DFT results

| crystal | symmetry | method | result |
|---|---|---|---|
| FeRuRh2 | P4/mmm | r2SCAN | Fe-3d N(EF) per eV per Fe atom 0.61; Ru-4d N(EF) per eV per Ru atom 1.04; Rh-4d N(EF) per eV per Rh atom 0.52 |
| triclinic IrTe2 | P-1 | r²SCAN+rVV10 | Ir-5d N(EF) per eV per Ir atom 0.23; Te-5s N(EF) per eV per Te atom 0.010; Te-5p N(EF) per eV per Te atom 0.29 |
| Ti3SnH | Pm-3m | r2SCAN | Ti-3d N(EF) per eV per Ti atom 1.32; Sn-5s N(EF) per eV per Sn atom 0.013; Sn-5p N(EF) per eV per Sn atom 0.28; H-1s N(EF) per eV per H atom 0.005 |
| Hf4Ti3 | P6_3/m, No. 176 | r2SCAN | Hf-5d N(EF) per eV per Hf atom 0.66; Ti-3d N(EF) per eV per Ti atom 0.91 |
| MoMnRhGe | F-43m, No. 216 | r2SCAN | Mo-4d N(EF) per eV per Mo atom 0.84; Mn-3d N(EF) per eV per Mn atom 0.14; Rh-4d N(EF) per eV per Rh atom 0.53; Ge-4s N(EF) per eV per Ge atom 0.017; Ge-4p N(EF) per eV per Ge atom 0.11 |
| Zr2MoB6 | P6/mmm | r2SCAN | Zr-4d N(EF) per eV per Zr atom 0.43; Mo-4d N(EF) per eV per Mo atom 1.11; B-2p N(EF) per eV per B atom 0.092 |
| RbNi4As3 | P4/mmm, No. 123 | r2SCAN | Ni-3d N(EF) per eV per Ni atom 0.79; As-4s N(EF) per eV per As atom 0.015; As-4p N(EF) per eV per As atom 0.46 |
| ScFe22B6 | Fm-3m, No. 225 | r2SCAN | Sc-3d N(EF) per eV per Sc atom 0.31; Fe-3d N(EF) per eV per Fe atom 0.50; B-2p N(EF) per eV per B atom 0.15 |
| YCo2Al9 | P6/mmm | r2SCAN | Y-4d N(EF) per eV per Y atom 0.88; Co-3d N(EF) per eV per Co atom 0.50; Al-3p N(EF) per eV per Al atom 0.10 |
| Zr3Fe2Co | P4/mmm, No. 123 | r2SCAN | Zr-4d N(EF) per eV per Zr atom 0.43; Fe-3d N(EF) per eV per Fe atom 1.07; Co-3d N(EF) per eV per Co atom 0.30 |
| beta1-NiZn | P4/mmm, No. 123 | r2SCAN | Ni-3d N(EF) per eV per Ni atom 0.56; Zn-3d N(EF) per eV per Zn atom 0.010 |
| SrFeGe | P4/nmm, No. 129 | r²SCAN+rVV10 | Sr-4d N(EF) per eV per Sr atom 0.046; Fe-3d N(EF) per eV per Fe atom 0.053; Ge-4s N(EF) per eV per Ge atom 0.001; Ge-4p N(EF) per eV per Ge atom 0.052 |
| YMg3Ga2 | Immm, No. 71 | r2SCAN | Y-4d N(EF) per eV per Y atom 0.85; Ga-4s N(EF) per eV per Ga atom 0.058; Ga-4p N(EF) per eV per Ga atom 0.27 |
| Y2AuGe2 | P4/mbm, No. 127 | r2SCAN | Y-4d N(EF) per eV per Y atom 0.70; Au-5d N(EF) per eV per Au atom 0.12; Ge-4s N(EF) per eV per Ge atom 0.016; Ge-4p N(EF) per eV per Ge atom 0.20 |
| Ni3Au2Sn2 | R-3m, No. 166 | r2SCAN | Ni-3d N(EF) per eV per Ni atom 0.56; Au-5d N(EF) per eV per Au atom 0.11; Sn-5s N(EF) per eV per Sn atom 0.069; Sn-5p N(EF) per eV per Sn atom 0.35 |
| Ba8Pt4Au | Cm, No. 8 | r2SCAN | Ba-5d N(EF) per eV per Ba atom 0.47; Pt-5d N(EF) per eV per Pt atom 0.033; Au-5d N(EF) per eV per Au atom 0.017 |
| ScIr6Ga5 | Cmmm, No. 65 | r2SCAN | Sc-3d N(EF) per eV per Sc atom 0.16; Ir-5d N(EF) per eV per Ir atom 0.44; Ga-4s N(EF) per eV per Ga atom 0.016; Ga-4p N(EF) per eV per Ga atom 0.099 |
| V3CP | Pnma, No. 62 | r2SCAN | V-3d N(EF) per eV per V atom 0.98; C-2p N(EF) per eV per C atom 0.11; P-3p N(EF) per eV per P atom 0.082 |
| ordered Mn2NiGe0.5Si0.5 | P-4m2, No. 115 | r2SCAN | Mn-3d N(EF) per eV per Mn atom 0.45; Ni-3d N(EF) per eV per Ni atom 0.48; Ge-4s N(EF) per eV per Ge atom 0.017; Ge-4p N(EF) per eV per Ge atom 0.15; Si-3p N(EF) per eV per Si atom 0.27 |
| La8P4Se3 | C2/m, No. 12 | r²SCAN+rVV10 | La-5d N(EF) per eV per La atom 0.77; La-4f N(EF) per eV per La atom 0.088; P-3p N(EF) per eV per P atom 0.084; Se-4p N(EF) per eV per Se atom 0.055 |
| Ba2TmCu3O7 | Pmmm, No. 47 | r2SCAN | Ba-5d N(EF) per eV per Ba atom 0.015; Tm-5d N(EF) per eV per Tm atom 0.009; Cu-3d N(EF) per eV per Cu atom 0.32; O-2p N(EF) per eV per O atom 0.18 |
| HfVMo | Imma, No. 74 | r2SCAN | Hf-5d N(EF) per eV per Hf atom 0.89; V-3d N(EF) per eV per V atom 1.48; Mo-4d N(EF) per eV per Mo atom 0.42 |
| CrPd5 | P-62m, No. 189 | r2SCAN | Cr-3d N(EF) per eV per Cr atom 1.83; Pd-4d N(EF) per eV per Pd atom 1.14 |
| Mn2CoSi | Pmmm | r2SCAN | Mn-3d N(EF) per eV per Mn atom 0.48; Co-3d N(EF) per eV per Co atom 0.26; Si-3p N(EF) per eV per Si atom 0.12 |
| Y3SnSe6 | Cmc2_1, No. 36 | r²SCAN+rVV10 | Y-4d N(EF) per eV per Y atom 0.080; Sn-5s N(EF) per eV per Sn atom 0.38; Sn-5p N(EF) per eV per Sn atom 0.072; Se-4p N(EF) per eV per Se atom 0.13 |
| La3Au9Ga2 | Immm, No. 71 | r2SCAN | La-5d N(EF) per eV per La atom 0.94; La-4f N(EF) per eV per La atom 0.12; Au-5d N(EF) per eV per Au atom 0.076; Ga-4s N(EF) per eV per Ga atom 0.051; Ga-4p N(EF) per eV per Ga atom 0.68 |
| RbTe2O6 | Fd-3m, No. 227 | r2SCAN | Te-5s N(EF) per eV per Te atom 0.055; Te-5p N(EF) per eV per Te atom 0.010; O-2p N(EF) per eV per O atom 0.026 |
| Sc2Ni3CuSi4 | P-4m2, No. 115 | r2SCAN | Sc-3d N(EF) per eV per Sc atom 0.60; Ni-3d N(EF) per eV per Ni atom 0.36; Cu-3d N(EF) per eV per Cu atom 0.13; Si-3p N(EF) per eV per Si atom 0.27 |
| Rh2PtCu | I-4m2, No. 119 | r2SCAN | Rh-4d N(EF) per eV per Rh atom 0.94; Pt-5d N(EF) per eV per Pt atom 0.59; Cu-3d N(EF) per eV per Cu atom 0.30 |
| Cu4Te3S | Pmn21 | r2SCAN | Cu-3d N(EF) per eV per Cu atom 0.40; Te-5s N(EF) per eV per Te atom 0.012; Te-5p N(EF) per eV per Te atom 1.03; S-3p N(EF) per eV per S atom 0.55 |
| CaPd9In2 | P4/mmm | r2SCAN | Ca-3d N(EF) per eV per Ca atom 0.21; Pd-4d N(EF) per eV per Pd atom 0.77; In-5s N(EF) per eV per In atom 0.21; In-5p N(EF) per eV per In atom 0.13 |
| CaLaInAl | F-43m | r2SCAN | Ca-3d N(EF) per eV per Ca atom 0.44; La-5d N(EF) per eV per La atom 0.70; La-4f N(EF) per eV per La atom 0.14; In-5s N(EF) per eV per In atom 0.045; In-5p N(EF) per eV per In atom 0.41; Al-3p N(EF) per eV per Al atom 0.50 |